First-principles data

formula	symmetry	theory	result
Na2Ag2CdCl6	C2/m, #12	r2SCAN	volume of the unit cell 512.4 Å³; number of formula units Z 2
spinel LiTi2O4	Fd-3m, #227	r2SCANh	cell volume V (56 atoms) 587.4 Å³
SrPd2In	R-3m, #166	r2SCAN	volume of the unit cell (hexagonal axes) 287.6 Å³; number of atoms in the cell 12
barium peroxide	P42/mnm, #136	r2SCAN	volume of the conventional unit cell 108.2 Å³; number of formula units Z 2
Cd2UF8	I-42m, #121	r2SCAN+U	unit-cell volume (22 atoms) 324.3 Å³
hafnium titanate	R-3m, #166	optB88-vdW	unit cell volume (hexagonal axes) 180.4 Å³; number of atoms in the cell 18
MgZn3Se4	Pmm2, #25	PBE+D3(BJ)	unit cell volume 193.2 Å³; number of atoms in the cell 8
Bi3O4Cl	P4/mmm, #123	SevenNet-0 (machine-learned potential)	cell volume V (8 atoms) 144.4 Å³
IrSiP3	Pc, #7	r2SCAN	unit cell volume (Z = 2) 159.6 Å³
titania	P3221, #154	PBEsol	volume of the unit cell 177.3 Å³; number of formula units Z 3
Na3Mg2US6	C2/m	r2SCAN	cell volume 497.3 Å³; number of atoms in the cell 24
IrNi2InB	P4/mmm, #123	MACE-MPA-0 (machine-learned potential)	conventional cell volume 64.35 Å³; number of atoms in the cell 5
Cs3Ce2SnS6	C2/m, #12	r2SCAN+rVV10	unit cell volume (Z = 2) 733.9 Å³
BaV3O8	C2/m, #12	PBEsol	volume of the unit cell 359.5 Å³; number of formula units Z 2
layered LiMoO2	R-3m, #166	r2SCAN	cell volume (hexagonal axes, Z = 3) 106.7 Å³
CaLaAl2O5F	Cmc21, #36	r2SCAN	conventional cell volume 430.4 Å³; number of formula units Z 4